Calculated properties

## CsTlZnF$_{6}$ [Imma, #74]
r2SCAN meta-GGA results
unit-cell volume: 646.2 Å³
number of formula units Z: 4